According to r2SCAN, the Fe3 Sc2 Si1(10-12) surface (P6_3/mmc, No. 194) (outermost layer Sc, subsurface 2 Fe, Sc and Fe) has an isotropic surface stress f (tensile positive) of 1.5 N/m. At the r2SCAN level, the Pt2 W1(001) surface (Immm, No. 71) (outermost layer Pt, subsurface W) shows an isotropic surface stress f (tensile positive) of 4.5 N/m. At the r2SCAN level, the ordered Ba0.5Sr0.5PdP(10-12) surface (P-3m1, No. 164) (outermost layer P, subsurface Pd) shows an isotropic surface stress f (tensile positive) of 0.4 N/m. At the r2SCAN level, the Ag1 Ga1 O4 Pd1(101) surface (Imma, No. 74) (outermost layer half a layer of Ga, subsurface Ag) shows an isotropic surface stress f (tensile positive) of 0.1 N/m. At the r2SCAN level, the Ge2 Ni1 Sr1(010) surface (Cmcm, No. 63) (outermost layer Ge, subsurface Sr) shows an isotropic surface stress f (tensile positive) of -1.6 N/m. At the r2SCAN+U level, the F6 Mn1 Sn1 V1(10-10) surface (P-31c, No. 163) (outermost layer half a layer of Sn2F4, subsurface MnV) shows an isotropic surface stress f (tensile positive) of 0.2 N/m. According to r2SCAN, the In1 Rh2 Y2(112) surface (Immm, No. 71) (outermost layer Rh, subsurface Y) has an isotropic surface stress f (tensile positive) of 1.0 N/m. At the r2SCAN level, the Au1 La1(001) surface (Cmcm, No. 63) (outermost layer Au1 La1, subsurface Au1 La1) shows an isotropic surface stress f (tensile positive) of 1.0 N/m. According to r2SCAN+rVV10, the (011) surface of AsTeS3 (P21/c) (ending in S over Te) has an isotropic surface stress f (tensile positive) of 0.8 N/m. According to r2SCAN, the Er5 Ni1 Pb3(10-11) surface (P6_3/mcm, No. 193) (outermost layer half a layer of Er2Ni, subsurface Pb) has an isotropic surface stress f (tensile positive) of 1.0 N/m. At the r2SCAN level, the Pd5 Te1(001) surface (C2/m, No. 12) (outermost layer half a layer of Te, subsurface Pd) shows an isotropic surface stress f (tensile positive) of 2.4 N/m. According to r2SCAN, the (110) surface of ScTiRu2 (Fm-3m) (ending in ScTiRu2 over ScTiRu2) has an isotropic surface stress f (tensile positive) of 2.3 N/m.